crystal; symmetry; system; functional; longest distance from H to its first shell of neighbours [Å]
C10H14MgN4O8; P-1; +1.5% biaxial strain in the (001) plane; HSE06+D3; 1.084